At the r²SCAN level, intermetallic Ti₆CoRu₇Al₂ (space group C2) shows a mean distance from Ru to its 8 nearest neighbours of 2.627 Å and a mean distance from Co to its 8 nearest neighbours of 2.621 Å.